Computed values

According to r2SCAN with HSE06's shift, non-crystalline In–Te–Se (15 at.% In, 67 at.% Te and 18 at.% Se) (remark: a learned potential made the glass) has a refractive index at 1550 nm of 4.495.
According to r2SCAN with HSE06's shift, non-crystalline Sn–Ge–As–Se (15 at.% Sn, 7 at.% Ge, 13 at.% As and 65 at.% Se) (remark: a learned potential made the glass) has a refractive index at 1550 nm of 2.870.